{"compound": "TeO3", "space_group": "Pnma, no. 62", "method": "r2SCAN + SOC", "magnitude of the valence-band spin splitting [meV]": 0.00, "linear spin-splitting coefficient for holes [eV Å]": 0.00, "conduction-band spin splitting [meV]": 0.00, "conduction-band spin-splitting coefficient α [eV Å]": 0.00}
{"compound": "Mg2BO3F", "space_group": "Pnma, no. 62", "system": "V_O center, site 4c at 0.03 0.25 0.86", "method": "r2SCAN with HSE06 band edges", "remark": "further charges may be stable", "E(2+/+) - E_VBM [eV]": 2.79, "E_CBM - E(2+/+) [eV]": 3.75, "E(+/0) - E_VBM [eV]": 3.40, "donor ionization energy (+/0) [eV]": 3.14, "acceptor ionization energy (0/-) [eV]": 6.25, "E_CBM - E(0/-) [eV]": 0.29}
{"compound": "chalcopyrite SnZnP2", "system": "P_Zn center", "method": "r2SCAN with HSE06 band edges", "acceptor ionization energy (0/-) [eV]": 1.33, "E_CBM - E(0/-) [eV]": 0.34}
{"compound": "rock-salt SrTe", "space_group": "Fm-3m, no. 225", "method": "MS2", "elastic stiffness c33 [GPa]": 85.1, "elastic stiffness c44 [GPa]": 15.7, "elastic stiffness c66 [GPa]": 15.7}
{"compound": "Ta2VO6", "space_group": "P42/mnm", "system": "at 600 K", "method": "r2SCAN+U", "lattice thermal conductivity (k_L) [W m⁻¹ K⁻¹]": 4.4, "lattice thermal conductivity κ_l in the absence of isotopic disorder [W m⁻¹ K⁻¹]": 4.4, "lattice thermal conductivity at a grain size of 100 nm [W m⁻¹ K⁻¹]": 3.6, "lattice thermal diffusivity (D_lat) [mm²/s]": 1.3, "constant-volume volumetric heat capacity ρc_v [MJ/(m³ K)]": 3.30, "anharmonic phonon linewidth as a percentage of phonon frequency (weighted by heat capacity)": 4.7}
{"compound": "PuLiCs2I6", "space_group": "C2/m, no. 12", "method": "r2SCAN+rVV10", "magnitude of the spin contribution to the plutonium magnetic moment in the presence of SOC [μB]": 4.74}
{"compound": "La2SrS2F4", "space_group": "I4/mmm, no. 139", "method": "GGA-PBEsol", "reciprocal of the direction-averaged inverse hole effective mass [m₀]": 0.622, "Hill shear modulus [GPa]": 47.23, "E_Hill [GPa]": 121.3, "elastic stiffness c11 [GPa]": 158.3, "elastic stiffness c12 [GPa]": 58.40}
{"compound": "CuLaTeSe", "space_group": "P21/c, no. 14", "method": "r2SCAN+rVV10", "elastic modulus c44 [GPa]": 41.2, "elastic modulus c55 [GPa]": 29.0, "elastic modulus c66 [GPa]": 38.9, "elastic modulus c15 [GPa]": -1.6, "elastic modulus c25 [GPa]": -1.1, "elastic modulus c35 [GPa]": -2.7}
{"compound": "Co4Y3", "space_group": "Immm, no. 71", "method": "r²SCAN", "magnetization M [μ_B/atom]": 0.00}
{"compound": "InCu4Dy", "space_group": "F-43m, no. 216", "method": "r2SCAN + SOC", "remark": "The undoped crystal's own electrons and holes change the coefficient by 10 μV/K or more up to 10²¹ per cm³ at 300 K, up to 10²¹ at 600 K and up to 10²¹ at 900 K, and the second set's often at heavier doping and lower temperature too. Those values hang on the overlap, and on giving electrons and holes the same relaxation time. r2SCAN can close a real gap. In the DFT code and without spin-orbit coupling, HSE06 gives these bands no gap", "intrinsic S at 300 K [uV/K]": 15, "intrinsic S at 600 K [uV/K]": 13, "intrinsic S at 900 K [uV/K]": 10}
{"compound": "CoCdOS", "space_group": "P4/nmm, no. 129", "method": "v2-sregTM", "theoretical band-gap energy [eV]": 0.00}
{"compound": "In3La7O2", "space_group": "I4/mmm, no. 139", "method": "r²SCAN", "magnetization M [μ_B/atom]": 0.00}
{"compound": "AlB2As3", "space_group": "P3m1, no. 156", "method": "PET-MAD-S 1.6 (machine-learned potential)", "lowest q = 0 optical phonon frequency ν_opt (minus sign if imaginary) [cm-1]": 84.09}
{"compound": "Sr3SiO(100) (Pnma)/Ba3MgNb2O9(11-20) (P-3m1) junction", "method": "r2SCAN+rVV10 with HSE06 band edges", "VBO (Sr3SiO − Ba3MgNb2O9) [eV]": 4.18, "CBO (Sr3SiO − Ba3MgNb2O9) [eV]": 0.61}
{"compound": "Na4In3GaS8", "space_group": "R-3m", "method": "r²SCAN", "mean Na Bader volume [Å^3]": 9.2, "mean In Bader volume [Å^3]": 14.8, "mean Ga Bader volume [Å^3]": 11.1, "mean S Bader volume [Å^3]": 29.2}
{"compound": "Al", "space_group": "Im-3m, no. 229", "method": "r²SCAN", "number of electrons in occupied 3p states per Al atom": 2.0, "occupied Al 3p band center relative to the Fermi level [eV]": -4.55}
{"compound": "Cr3Rb2As3", "space_group": "Amm2, no. 38", "method": "r²SCAN", "elastic modulus c11 [GPa]": 106, "elastic modulus c12 [GPa]": 10.2, "elastic modulus c13 [GPa]": 8.6, "elastic modulus c22 [GPa]": 55.1, "elastic modulus c23 [GPa]": 15.6, "elastic modulus c33 [GPa]": 55.5}
{"compound": "Ag2MgGeS4", "space_group": "P-42m, no. 111", "method": "DFT-LDA", "cell volume per atom [Å³/atom]": 21.0}
{"compound": "Ni2AsS2", "space_group": "P63/mmc, no. 194", "method": "r2SCAN+rVV10", "unscreened Drude plasma energy [eV]": 3.28, "minimum principal-axis bare plasma energy ħω_p,min [eV]": 2.64, "lowest volume plasmon energy E_p [eV]": 4.92, "transparency window width above the plasmon energy [eV]": 0.00, "solar-weighted absorptance of an optically thick sample [%]": 44, "T_vis of a 10 nm film [%]": 22}
{"compound": "double perovskite InOsCa2O6", "system": "V_O^0 center (next to 1 Os), 40-atom cell, from the pure elements", "method": "r2SCAN+rVV10", "remark": "not the ground state", "formation energy E_f [eV]": 4.85}
{"compound": "SnRhS", "space_group": "P21/c, no. 14", "system": "electron transport", "method": "r2SCAN + SOC", "remark": "The undoped crystal's own electrons and holes change the coefficient by 10 μV/K or more up to 10¹⁹ per cm³ at 300 K, up to 10²⁰ at 600 K and up to 10²¹ at 900 K, and the second set's often at heavier doping and lower temperature too. Those values, of which some even have their sign reversed, hang on the gap, and on giving electrons and holes the same relaxation time. r2SCAN usually makes a gap too narrow. HSE06 gives these bands a gap of 0.53 eV", "maximum S²σ/τ at 300 K [×10¹⁰ W/(m K² s)]": 14, "maximum S²σ/τ at 600 K [×10¹⁰ W/(m K² s)]": 37, "maximum S²σ/τ at 900 K [×10¹⁰ W/(m K² s)]": 48}
{"compound": "C3H6N6O", "space_group": "P21/c", "method": "r2SCAN+rVV10", "convex hull distance ΔE_hull [meV per atom]": 424, "cohesive energy of the solid [eV atom⁻¹]": 4.24, "crystallographic density D_x [g cm⁻³]": 1.60}
{"compound": "Ga2Ba3Sb4", "space_group": "C2/m, no. 12", "method": "r2SCAN+rVV10", "imaginary part of the interband dielectric function at 0.5 eV": 8.1, "imaginary part of the interband dielectric function at 0.75 eV": 7.7, "imaginary part of the interband dielectric function at 1 eV": 9.3, "imaginary part of the interband dielectric function at 1.25 eV": 11, "imaginary part of the interband dielectric function at 1.5 eV": 11, "imaginary part of the interband dielectric function at 2 eV": 12}
{"compound": "Ta2Nb2In", "space_group": "C2/m", "method": "r²SCAN", "elastic modulus c46 [GPa]": 13.6}
{"compound": "MnNi3Y2Ge4", "space_group": "P-4m2, no. 115", "method": "v2-sregTM", "magnetization M [μ_B/atom]": 0.31}
{"compound": "Cu4Pd5", "space_group": "I4/mmm, no. 139", "system": "+2% biaxial strain in the (100) plane, other dimensions held", "method": "PET-MAD-S 1.6 (machine-learned potential)", "total energy per atom referenced to zero strain [meV per atom]": 10.89, "average of the two in-plane principal stresses (tension taken as positive) [GPa]": 6.111}
{"compound": "Sn2Ni2Sr", "space_group": "Fddd, no. 70", "method": "r²SCAN", "lightness in the CIE L*a*b* color space": 72, "a* (CIELAB colour)": 4, "CIE b*": 8, "CIELAB chroma": 9}
{"compound": "Hf2N2S(01-11) surface", "space_group": "P-3m1, no. 164", "system": "outermost layer N, subsurface Hf, from the bulk band edges", "method": "r²SCAN", "surface IP [eV]": 5.24}
{"compound": "KTaS5", "space_group": "P21/c", "system": "N on S's site, site 4e at 0.11 0.73 0.74", "method": "r2SCAN with HSE06 band edges", "acceptor ionization energy (0/-) [eV]": 1.11, "E_CBM - E(0/-) [eV]": 1.32}
{"compound": "Pd4NiTi5", "space_group": "P4/mmm, no. 123", "method": "r²SCAN", "cell volume per atom [Å³/atom]": 15.0}
{"compound": "amorphous Al70Zr24Si6 oxynitride with 50% N", "method": "r2SCAN+rVV10", "remark": "a learned potential made the glass; this method failed its lab check; its conductivities tend to be low", "Allen-Feldman thermal conductivity at 300 K [W m⁻¹ K⁻¹]": 1.18, "thermal diffusivity coefficient at 300 K [mm²/s]": 0.494}
{"compound": "Pu2BrCl4", "space_group": "R-3m, no. 166", "method": "r2SCAN+rVV10", "E_form [eV atom⁻¹]": -2.33}